* V2OS3 in C2/m: r2SCAN+rVV10 volume per atom 17.7 Å3/atom
* La2AuAlSe5 in Cmc21: r2SCAN+rVV10 calculated minimum direct band gap with spin-orbit coupling 1.38 eV
* AgAlSiSe4 in I-4, No. 82: GGA-PBEsol harmonic average of the effective mass of holes over crystal directions 1.104 m0, G_VRH 17.14 GPa, E_Hill 44.42 GPa, single-crystal elastic constant C11 54.34 GPa, single-crystal elastic constant C12 18.56 GPa
* CaC2 in I4/mmm: r2SCAN shifted to the HSE06 gap refractive index extrapolated to infinite wavelength 1.93, high-frequency dielectric constant 3.74, refractive index at 589 nm 1.99, zero-frequency electronic birefringence Δn(0) 0.310, Δn at 589 nm 0.356, Abbe number 23 [expt.: refractive index = 1.75, size of the birefringence = 0.05 (at 589 nm)]
* Hg2P2O7·2H2O in P-1, No. 2, Li_Hg center, chemical potentials from equilibrium with the compound's decomposition products, position 2i, (x, y, z) = (0.19, 0.23, 0.02): r2SCAN with HSE06 band edges (remark: further charges may be stable) E_f(q = 0, EF = E_VBM) 1.44 eV, E_f(q = -1, EF = E_VBM) 2.81 eV
* potassium hexachlorotellurate(IV) in P21/c, No. 14: r2SCAN+rVV10 root mean square displacement (RMSD) of K along the crystallographic a axis at 298 K 0.231 Å, r.m.s. amplitude of vibration of potassium parallel to the b axis at 298 K 0.219 Å, rms vibrational amplitude of potassium in the c direction at 298 K 0.210 Å, r.m.s. amplitude of vibration of tellurium parallel to the b axis at 298 K 0.164 Å, rms vibrational amplitude of tellurium in the c direction at 298 K 0.153 Å
* ferroselite (iron diselenide), S_Se center: r2SCAN with HSE06 band edges trap level Et − Ev (+/0) 0.33 eV, trap depth Ec − Et (+/0) 1.26 eV
* Cu4Au in I4/m, No. 87: r²SCAN CIE 1976 lightness 84, colour parameter a* 0.00, color parameter b* 9, C*ab 9